Computed values

* Ir (111) (Fm-3m) deposited on Re (0001) (P63/mmc), lattice match 2: r2SCAN+rVV10 work of separation per unit area 5.51 J/m^2, minimum atom–atom distance between film and substrate 2.53 Å, contact potential V_c 0.494 eV
* monoclinic V4Mn5O12 [C2/c]: DFT-LDA density of states within about 0.4 eV of the Fermi energy 0.817 states/eV per atom, spin polarization P close to the Fermi level 37.56 %, maximum local spin moment 4.201 Bohr magnetons
* La3Ru2Au [P4/mmm]: r²SCAN Re(ε) at 633 nm 2.3, absorptive part ε_2 of the complex permittivity for 633 nm light 23
* monoclinic SnSi2O6 [C2/c]: r²SCAN volume 12.1 Å³ per atom
* Ca2PI (10-14) (R-3m)/CuInSe2 (110) (I-42d) heterostructure: r2SCAN+rVV10 with HSE06 band edges E_v(Ca2PI) - E_v(CuInSe2) -0.318 eV, E_c(Ca2PI) - E_c(CuInSe2) 1.27 eV
* cubic Ni2ZnGe [Fm-3m], neutral vacant nickel site (Va_Ni), Ni-rich: r²SCAN unrelaxed defect formation energy 0.27 eV, change in total magnetic moment 0.0 Bohr magnetons
* hexagonal CaNi2Rh3 [P6/mmm]: r²SCAN electric field gradient (EFG) V_zz at calcium nuclei 1.35 ×10²¹ V/m², EFG asymmetry (Ca) 0.00, abs(C_Q) for Ca 1.33 MHz, highest Ca NQR frequency 0.286 MHz, electric field gradient (EFG) V_zz at nickel nuclei 1.30 ×10²¹ V/m², EFG asymmetry (Ni) 0.00
* In3P2As [P-4m2]: PET-OMat-S (machine-learned potential) lowest q = 0 optical phonon frequency ν_opt (minus sign if imaginary) 42.04 cm-1, isotropic average of the lattice thermal conductivity tensor at room temperature 27.89 W/(m K), basal-plane (⊥ c) lattice thermal conductivity at room temperature 30.59 W/(m K), c-axis lattice thermal conductivity at room temperature 22.50 W/(m K), isotropic average of the lattice thermal conductivity tensor at room temperature in the absence of isotopic disorder 27.96 W/(m K)
* sulvanite Cu3VS4 [P-43m], nitrogen on the sulfur site (N_S): r2SCAN with HSE06 band edges (remark: further charges may be stable) (0/−) charge transition level above the VBM 0.91 eV, (0/−) charge transition level below the CBM 1.13 eV
* HfAuZn [P63/mmc]: r²SCAN ΔE_f -0.41 eV/atom
* hexagonal Sc2Mn3Ru [P63/mmc]: r²SCAN DOS at E_F 0.61 per eV per atom
* tetragonal LaCoRhSi2 [I-4m2]: r²SCAN bulk modulus B_0 117 GPa
* triclinic Mg3In2Ga2 [P-1]: r²SCAN CIE L* 93, a* value 0.00, CIELAB yellow-blue coordinate b* -1, C* value in CIELAB color space 1
* orthorhombic CaAuGa [Pnma]: r²SCAN magnetic moment 0.00 μB per atom
* orthorhombic LaPdAg2 [Cmcm]: r²SCAN shear modulus of elasticity 22.6 GPa, Young's modulus E 62.4 GPa, Poisson's ratio ν 0.38, crystallographic density D_x 8.87 g cm⁻³, B 86.0 GPa, universal anisotropic index 1.1
* Ir (110) (Fm-3m) contact to Si3N4 (10-10) (P31c): r2SCAN+rVV10 with HSE06 band edges (remark: this method failed a lab check: a barrier's change between two metals on one substrate) barrier height Φ_Bn 4.16 eV, barrier height Φ_Bp 1.99 eV
* RbOsBr6 [R-3m]: r2SCAN+rVV10 hole effective mass in the ab plane 1.0 m0, hole eff. mass (c direction) 3.3 m0
* Zr2N2S [P-3m1]: r²SCAN hole effective mass in the ab plane 0.57 m0, hole eff. mass (c direction) 0.41 m0
* TiMo2S4 [C2/m]: r²SCAN shortest Mo–S distance 2.36 Å, shortest Ti–S distance 2.49 Å
* NbCo [Cmcm]: r²SCAN imaginary part of the interband dielectric function at 3 eV 26, imaginary part of the interband dielectric function at 5 eV 11
* cubic TiMo2Al [F-43m]: PBEsol+DMFT largest persistent d-electron local moment in the paramagnet 0.225 Bohr magnetons, max. instantaneous d moment 1.781 Bohr magnetons, QP mass enhancement 1.165
* tetragonal MgInSn2 [P4/mmm]: r²SCAN worst-axis ρ_0λ 10.0 ×10⁻¹⁶ Ω m²
* tetragonal Sc2Fe3Si5 [P4/mnc]: r²SCAN elastic tensor component C11 350 GPa, elastic tensor component C12 82.6 GPa, elastic tensor component C13 76.1 GPa, elastic tensor component C33 269 GPa, elastic tensor component C44 105 GPa, elastic tensor component C66 115 GPa
* trigonal Ba3Ga2Ge4O14 [P321], at 600 K: r²SCAN frequency at 50% cumulative lattice thermal conductivity for 100 nm grains 55 cm-1, frequency at 90% cumulative lattice thermal conductivity for 100 nm grains 172 cm-1